First-principles data

NaLuSn (space group F-43m) by DFT-r2SCAN → formation energy -0.33 eV/atom
LiAlVF₆ (space group P3̄1c) by r²SCAN+U → highest magnetic moment on any atom 2.32 Bohr magnetons, magnetization 0.00 T, energetic preference for ferromagnetism over the lowest-lying alternative ordering -1 meV per magnetic atom
La₃YAs₄ (space group Pm3̄m) by DFT-PBEsol → theoretical density 6.103 g/cc, nearest-neighbor distance averaged over all atoms 3.014 Å, cell length a 6.029 Å, Y–neighbour distance averaged over the 6 closest atoms 3.014 Å, La–neighbour distance averaged over the 6 closest atoms 3.014 Å
delafossite copper indium oxide (space group R3̄m), at 3 GPa by DFT-PBEsol → lowest zone-center optical phonon frequency (negative if imaginary) 124.2 1/cm, lattice thermal conductivity at room temperature, averaged over x, y and z 26.25 W m⁻¹ K⁻¹, lattice thermal conductivity κ_⊥ (normal to c) at room temperature 24.91 W m⁻¹ K⁻¹, lattice thermal conductivity in the c direction at room temperature 28.94 W m⁻¹ K⁻¹, Tr(κ_L)/3 at room temperature with zero isotopic mass variance 26.68 W m⁻¹ K⁻¹
beta-LiAl (space group Fd-3m) by DFT-PBEsol → C44 57.34 GPa, Voigt-Reuss-Hill Poisson ratio ν_VRH 0.214, longitudinal sound velocity v_l (polycrystalline) 7.371 km/s, transverse elastic wave velocity in the polycrystal 4.447 km/s, θ_D from the mean sound velocity 583.6 K
TlFeO₂ (space group R32) by r²SCAN linear response → magnon bandwidth from linear-response theory 172 meV, θ_CW (linear response) -1449 K, spin-wave velocity v_sw from linear-response theory 59.4 km/s
CaTiB4 (space group P6/mmm) by DFT-PBE → volume per atom 10.2 Å3/atom
Na₂ZnGe (space group F4̄3m) by DFT-PBEsol → lowest zone-center optical phonon frequency (negative if imaginary) 117.5 1/cm
AcGaGe (101̄2) (space group P6/mmm) by DFT-r2SCAN → E_surf 0.81 J/m2
InAl₃O₆ (space group R3̄), keeping the GaAl₃O₆ lattice by DFT-r2SCAN → static ε_r 8.7
WRu₂Pt (space group Fm3̄m) by WC (remark: doubtful: it includes the strain energy of another functional's geometry) → formation energy 0.20 eV/atom
GaBP₂ (space group P3m1), at 6 GPa by PET-MAD-S 1.6 (machine-learned potential) → volume per atom 15.0 Å3/atom